DFT results

We ran DFT-LDA on VSn3S8 (space group P-3m1) (remark: another spin order may be lower) and found that its total spin moment per formula unit is 1.09 μB.
We ran r²SCAN on Ca2PdH4 (space group I4/mmm) and found that its total spin moment per formula unit is 0.00 μB.